First-principles data

Task: estimate the r2SCAN + spin-orbit coupling result for NbFeNiRu (Pmmm).
Answer: magnetocrystalline anisotropy constant 0.24 MJ/m³, E_MAE 0.079 meV per magnetic atom, magnetic anisotropy field HK 1.0 T, magnetic hardness parameter √(K/(μ₀M_s²)) 0.94, upper limit of the energy product 67 kJ/m³ and magnetization due to electron spin 0.58 T

Q: What does r2SCAN + spin-orbit coupling give for MnSnO3 (Pnma)?
A: The magnetocrystalline anisotropy constant is 0.16 MJ/m³ and the E_MAE is 0.059 meV per magnetic atom.

Task: estimate the r2SCAN + spin-orbit coupling result for MnNiP2 (Pmn2_1).
Answer: magnetocrystalline anisotropy constant 0.38 MJ/m³ and E_MAE 0.12 meV per magnetic atom

Q: What does r2SCAN + spin-orbit coupling give for Fe4NiIr7 (P-3m1)?
A: The magnetocrystalline anisotropy constant is 12.3 MJ/m³, the E_MAE is 2.5 meV per magnetic atom and the magnetization due to electron spin is 0.08 T.

Task: estimate the r2SCAN + spin-orbit coupling result for MgCoRh2 (P4/mmm).
Answer: magnetocrystalline anisotropy constant -0.24 MJ/m³, E_MAE -0.083 meV per magnetic atom and magnetization due to electron spin 0.80 T

Task: estimate the r2SCAN + spin-orbit coupling result for V3PdPt4 (Pmmm).
Answer: magnetocrystalline anisotropy constant 1.87 MJ/m³ and E_MAE 0.45 meV per magnetic atom

Q: What does r2SCAN + spin-orbit coupling give for MnNiPd6 (P4/mmm)?
A: The magnetocrystalline anisotropy constant is 0.25 MJ/m³, the E_MAE is 0.091 meV per magnetic atom and the magnetization due to electron spin is 0.71 T.

Task: estimate the r2SCAN + spin-orbit coupling result for Ni5RuRh6 (Cmmm).
Answer: magnetocrystalline anisotropy constant 0.92 MJ/m³, E_MAE 0.072 meV per magnetic atom, magnetic anisotropy field HK 3.7 T, magnetic hardness parameter √(K/(μ₀M_s²)) 1.72, upper limit of the energy product 77 kJ/m³ and magnetization due to electron spin 0.62 T

Q: What does r2SCAN + spin-orbit coupling give for Ba4Mn3HfO12 (R-3m)?
A: The magnetocrystalline anisotropy constant is -0.18 MJ/m³ and the E_MAE is -0.098 meV per magnetic atom.

Q: What does r2SCAN + spin-orbit coupling give for TiCoPt (Cmcm)?
A: The magnetocrystalline anisotropy constant is 2.01 MJ/m³ and the E_MAE is 0.52 meV per magnetic atom.

Q: What does r2SCAN + spin-orbit coupling give for ordered Zr0.5Ti1.5Fe (P4/mmm)?
A: The magnetocrystalline anisotropy constant is -0.29 MJ/m³ and the E_MAE is -0.083 meV per magnetic atom.

Task: estimate the r2SCAN + spin-orbit coupling result for CrFeIr2 (P4/mmm).
Answer: magnetocrystalline anisotropy constant -18.6 MJ/m³ and E_MAE -3.1 meV per magnetic atom

Task: estimate the r2SCAN + spin-orbit coupling result for CaPtGeO6 (P-31c).
Answer: magnetocrystalline anisotropy constant -3.27 MJ/m³ and E_MAE -2.3 meV per magnetic atom

Task: estimate the r2SCAN + spin-orbit coupling result for FeRh3Ga2 (P-3m1).
Answer: magnetocrystalline anisotropy constant -0.71 MJ/m³, E_MAE -0.36 meV per magnetic atom and magnetization due to electron spin 0.64 T

Task: estimate the r2SCAN + spin-orbit coupling result for MnGeN2 (Pna21).
Answer: magnetocrystalline anisotropy constant 0.056 MJ/m³ and E_MAE 0.017 meV per magnetic atom

Task: estimate the r2SCAN + spin-orbit coupling result for NiPt6Zn (P4/mmm).
Answer: magnetocrystalline anisotropy constant 0.12 MJ/m³ and E_MAE 0.090 meV per magnetic atom